Simulation summary

r2SCAN with HSE06 band edges gives a vacancy on the Zn sublattice (V(Zn)) in ZnBa2N2 [I4/mmm, tetragonal] a zero-phonon line for electron capture in charge state +3 of 0.90 eV, a relaxation energy for electron capture in charge state +3 of 0.66 eV, an average phonon energy ⟨ħω⟩ for electron trapping at a defect of charge +3 of 74 meV and a classical ΔEb for nonradiative electron capture at charge +3 of 0.02 eV.
HSE06 gives antisite Te on the Hg sublattice (Te(Hg)) in Cd7HgTe8 [F-43m, cubic] (remark: further charges may be stable) a zero-phonon line for electron capture in charge state +1 of 0.91 eV, a relaxation energy for electron capture in charge state +1 of 0.39 eV, an average phonon energy ⟨ħω⟩ for electron trapping at a defect of charge +1 of 14 meV, a lower bound on the electron–phonon coupling strength (Huang–Rhys S) for electron capture at defect charge +1 of 26.6, a classical ΔEb for nonradiative electron capture at charge +1 of 0.18 eV and a luminescence peak if a centre of charge +1 captures an electron radiatively of 0.53 eV.
r2SCAN with HSE06 band edges predicts that N at the O position (N(O)) in Tm4O7BCl [P2_1/c, monoclinic] (site 4e at 0.27 0.11 0.96) has a zero-phonon line for electron capture in charge state 0 of 4.11 eV, a relaxation energy for electron capture in charge state 0 of 1.16 eV, an average phonon energy ⟨ħω⟩ for electron trapping at a defect of charge 0 of 73 meV, a lower bound on the electron–phonon coupling strength (Huang–Rhys S) for electron capture at defect charge 0 of 15.9 and a luminescence peak if a centre of charge 0 captures an electron radiatively of 2.94 eV.
r2SCAN with HSE06 band edges predicts that a holmium-on-sodium antisite in Rb₂NaHoF₆ [I4/m] (remark: further charges may be stable) has a ZPL energy for hole capture by the +1 charge state of 7.55 eV, a structural relaxation energy after a defect of charge +1 captures a hole of 2.06 eV, a mean phonon energy Eph for capture of a hole by the +1 charge state of 29 meV, a lower-bound Huang-Rhys factor for capture of a hole by the defect with charge +1 of 71.2, a classical NMP hole-capture barrier (initial charge state +1) of 3.67 eV and a peak emission energy Eem for hole capture at charge +1 (if radiative) of 5.49 eV.
HSE06 predicts that La at the Ti position (La(Ti)) in tetragonal perovskite barium titanium oxide (remark: further charges may be stable; By its imaginary polar vibration the perfect crystal would distort at 0 K, and these numbers are for the undistorted form) has a zero-phonon line for electron capture in charge state 0 of 3.00 eV, a relaxation energy for electron capture in charge state 0 of 1.24 eV, an average phonon energy ⟨ħω⟩ for electron trapping at a defect of charge 0 of 56 meV, a lower bound on the electron–phonon coupling strength (Huang–Rhys S) for electron capture at defect charge 0 of 22.2, a classical ΔEb for nonradiative electron capture at charge 0 of 0.62 eV and a luminescence peak if a centre of charge 0 captures an electron radiatively of 1.76 eV.
r2SCAN with HSE06 band edges gives P at the Si position (P(Si)) in HP2-silicon(IV) sulfide (site 4e at 0.2 0.13 0.66) a ZPL energy for hole capture by the 0 charge state of 2.44 eV, a structural relaxation energy after a defect of charge 0 captures a hole of 1.04 eV, a mean phonon energy Eph for capture of a hole by the 0 charge state of 35 meV, a lower-bound Huang-Rhys factor for capture of a hole by the defect with charge 0 of 29.8, a classical NMP hole-capture barrier (initial charge state 0) of 0.47 eV and a peak emission energy Eem for hole capture at charge 0 (if radiative) of 1.40 eV.
r2SCAN with HSE06 band edges gives N at the O position (N(O)) in MgBaO2 [Cmcm, orthorhombic] (site 4c at 0 0.69 0.25) a ZPL energy for hole capture by the -1 charge state of 2.59 eV, a structural relaxation energy after a defect of charge -1 captures a hole of 0.89 eV, a mean phonon energy Eph for capture of a hole by the -1 charge state of 44 meV, a lower-bound Huang-Rhys factor for capture of a hole by the defect with charge -1 of 20.1, a classical NMP hole-capture barrier (initial charge state -1) of 0.81 eV and a peak emission energy Eem for hole capture at charge -1 (if radiative) of 1.70 eV.
r2SCAN with HSE06 band edges predicts that Co at the Al position (Co(Al)) in Al2CS [I-42d, tetragonal] has a ZPL energy for hole capture by the -1 charge state of 1.75 eV, a structural relaxation energy after a defect of charge -1 captures a hole of 0.31 eV, a mean phonon energy Eph for capture of a hole by the -1 charge state of 63 meV, a lower-bound Huang-Rhys factor for capture of a hole by the defect with charge -1 of 5.0, a classical NMP hole-capture barrier (initial charge state -1) of 1.66 eV and a peak emission energy Eem for hole capture at charge -1 (if radiative) of 1.44 eV.
r2SCAN with HSE06 band edges predicts that Cl at the O position (Cl(O)) in TeSeO4 [Cc, monoclinic] (site 4a at 0.5 0.25 0.82) has a zero-phonon line for electron capture in charge state 0 of 2.23 eV and a relaxation energy for electron capture in charge state 0 of 1.67 eV.